First-principles data

Compound & Symmetry & Functional & Unit-cell volume [Å³] & Number of formula units Z \\
\hline
Mg3NiSb & Pbam & r²SCAN+rVV10 & 804.4 & 8 \\